Computed values

According to r²SCAN, ordered Ge0.2Si0.8 (C2/m, No. 12) has a volume of the conventional unit cell (20 atoms) of 411.5 Å³.
According to PBEsol, PbSnNb2O6 (P4/mmm, No. 123) has a volume of the conventional unit cell (Z = 1) of 130.8 Å³.
At the r2SCAN+D4 level, W12Po2Se11S11 (P31m) shows a volume of the conventional unit cell of 731.5 Å³ and a number of formula units Z of 1.
At the r²SCAN level, MgZnMo3O8 (P6_3mc, No. 186) shows a volume of the conventional unit cell of 284.2 Å³, a number of atoms in the cell of 26 and a volume per atom of 10.93 Å³.
According to rev-vdW-DF2, ordered ReSe0.5Te1.5 (P3m1, No. 156) has a volume of the conventional unit cell of 146.6 Å³, a number of atoms in the cell of 6 and a volume per atom of 24.43 Å³.
At the MACE-MPA-0+D3(BJ) (machine-learned potential) level, ordered Sn0.5Ge0.5Sb2Te4 (Cm, No. 8) shows a volume of the conventional unit cell (28 atoms) of 867.1 Å³.
According to r²SCAN, NbVO5 (Cc, No. 9) has a volume of the conventional unit cell (Z = 4) of 403.5 Å³ and a volume per atom of 14.41 Å³.
According to optB88-vdW, BFCl2 (Cmcm, No. 63) has a volume of the conventional unit cell of 321.1 Å³ and a number of formula units Z of 4.
According to r2SCAN+rVV10, Si2Te2I (P-1, No. 2) has a volume of the conventional unit cell of 354.9 Å³, a number of formula units Z of 2 and a volume per atom of 35.49 Å³.
At the PBE level, indium nitride (P-6m2, No. 187) shows a volume of the conventional unit cell (2 atoms) of 27.16 Å³ and a volume per atom of 13.58 Å³.
At the r2SCAN+rVV10 level, La4O (Pm-3m, No. 221) shows a volume of the conventional unit cell of 138.0 Å³ and a number of atoms in the cell of 5.
According to r²SCAN, K3Pt4In2 (Imma) has a volume of the conventional unit cell (Z = 4) of 782.6 Å³.
According to r²SCAN, Hf5Ge2Si2 (Pnma, No. 62) has a volume of the conventional unit cell (36 atoms) of 653.4 Å³.
According to PBEsol, magnesium bromide (Fm-3m, No. 225) has a volume of the conventional unit cell (12 atoms) of 306.8 Å³ and a volume per atom of 25.57 Å³.
At the r2SCAN+rVV10 level, TlAlTi2O6 (C2/m) shows a volume of the conventional unit cell (Z = 4) of 521.6 Å³.
At the SevenNet-0 (machine-learned potential) level, FePt4PdP (P4/mmm, No. 123) shows a volume of the conventional unit cell of 105.8 Å³ and a number of atoms in the cell of 7.